DFT results

At the DFT-HSE06 level, Hf3Zn2CdGa6 in C2/m shows a unit-cell volume of 409.3 Å³ and a number of formula units Z of 2.